Simulation summary

DFT-PBEsol run on cubic Laves phase MgZn2 finished: wavenumber of the lowest-lying optical phonon at the Brillouin zone centre (negative if imaginary) = 81.29 cm-1
DFT (r2SCAN) run on cubic Ho3GaC in Pm-3m finished: formation enthalpy = -0.62 eV/atom
r²SCAN0 run on BeZnS2 in P-4m2 finished: calculated lowest direct band-gap energy E_dir = 5.137 eV
DFT (r2SCAN) run on Sr2BeTiO5 in Imma finished: volume = 11.8 Å³/atom
Boltzmann equation in PET-MAD, on a structure that the potential relaxed and DFT didn't run on tetragonal Be3As2 in P4_2/nmc, temperature: 300 finished: average phonon thermal conductivity at room temperature from Boltzmann transport with an ML potential = 11.08 W m-1 K-1, lattice thermal conductivity along the most conductive direction at room temperature from the Boltzmann transport equation with a machine-learned potential = 14.30 W m-1 K-1, lowest directional lattice thermal conductivity at room temperature from the Boltzmann transport equation with a machine-learning interatomic potential = 4.63 W m-1 K-1, anisotropy factor κ_lat(max)/κ_lat(min) at room temperature from the BTE with MLIP force constants = 3.09, directionally averaged lattice thermal conductivity κ_L of the isotopically pure crystal at room temperature from the phonon BTE with an ML potential = 11.08 W m-1 K-1, average phonon linewidth-to-frequency ratio at room temperature from the Boltzmann transport equation with a machine-learned interatomic potential = 1.7 %
DFT-PBE run on orthorhombic TaNbWOs in Pnma finished: theoretical density = 16.26 g/cm3, decomposition energy (negative if stable) = 8 meV per atom, cohesion energy = 8.22 eV/atom, density of states at the Fermi energy = 0.28 per eV per atom
DFT-PBEsol run on HfZrC2 in P4/mmm, on the lattice of HfTaC2 finished: N(E) within ~0.2 eV of E_F = 0.136 states/eV per atom, direction-averaged Drude plasma frequency = 3.384 eV, in-plane Drude plasma frequency = 3.408 eV, free-carrier plasma energy in the c direction = 3.336 eV, ⟨ρλ⟩ (orientational average) = 28.50 10⁻¹⁶ Ω m², ρλ perpendicular to the c-axis = 28.33 10⁻¹⁶ Ω m²
DFT (r2SCAN) run on tetragonal U2BC2 in I4/mmm finished: decomposition energy (negative if stable) = -23 meV per atom, density of states at the Fermi energy = 0.67 per eV per atom
PBEsol+DMFT at 600 K with a fixed double counting run on ScMnBe4 in F-43m, double counting: fixed, kelvin: 600 finished: proportion of states on the magnetic ions at the poorer edge of the DMFT band gap, defined as 0 if the gap is absent or set by a broad band = 0.0 %
anisotropic Eliashberg theory in PBEsol run on TiP in P63/mmc finished: superconducting critical temperature T_c (anisotropic Migdal–Eliashberg) = 0.3 K
DFT (r2SCAN) run on rhombohedral Li8ZrO6 in R-3 finished: magnetic moment = 0.00 μB/atom
DFT-PBEsol run on orthorhombic Ca2PbCl6 in Pnnm finished: volume = 28.8 Å³/atom
G0W0 from r²SCAN, before the exciton run on beta-SrCN2 finished: calculated QP gap E_g (G₀W₀, no e–h interaction) = 5.51 eV
DFT (r2SCAN) run on monoclinic KRa2IO6 in C2/m finished: theoretical density = 7.07 g/cm3, decomposition energy (negative if stable) = -61 meV per atom, cohesion energy = 4.10 eV/atom
DFT-PBEsol run on hexagonal NbC in P6_3/mmc finished: C33 = 562.6 GPa, C44 = 98.29 GPa, direction-averaged Drude plasma frequency = 5.446 eV, in-plane Drude plasma frequency = 4.155 eV, free-carrier plasma energy in the c direction = 7.378 eV, ⟨ρλ⟩ (orientational average) = 9.260 10⁻¹⁶ Ω m²
DFT (r2SCAN) run on rhombohedral TaSiC2 in R3m finished: theoretical density = 7.890 g/cm3, nearest-neighbor distance averaged over all atoms = 1.960 Å, a-axis length = 3.201 Å, unit cell dimension c = 16.58 Å, average Ta-site bond length (4 nearest neighbors) = 2.077 Å
r²SCAN+rVV10 run on cubic Cs2LaAuCl6 in Fm-3m finished: magnetic moment = 0.00 μB/atom
PBE0+D3(BJ) run on GeSiO4 in P21/c finished: calculated lowest direct band-gap energy E_dir = 4.814 eV
DFT (r2SCAN) run on LiRhSe2 in R3m finished: magnetic moment = 0.00 μB/atom
r²SCAN+rVV10 run on SrPbO2 in Cm finished: calculated energy gap = 1.95 eV
r²SCAN+rVV10 run on rhombohedral Mg7Zr3As4Se6 in R3m, no spin finished: calculated energy gap = 0.00 eV
DFT (r2SCAN) run on tetragonal YZr2H3 in P4/nmm finished: theoretical density = 5.41 g/cm3, decomposition energy (negative if stable) = 84 meV per atom, cohesion energy = 4.23 eV/atom, density of states at the Fermi energy = 0.60 per eV per atom
DFT-PBEsol run on tetragonal InGa2AlP4 in P-4m2 finished: C13 = 60.03 GPa, C33 = 122.0 GPa, C44 = 57.30 GPa, Hill-averaged Poisson ratio = 0.265, estimated Vickers hardness (empirical correlation) = 6.747 GPa, polycrystalline longitudinal elastic wave velocity v_l = 5.971 km/s
PBE+D3(BJ) run on monoclinic Bi2Sb2Se3S3 in Cm, 2D sheet, 2 layers finished: cleavage energy E_cl = 0.40 J/m²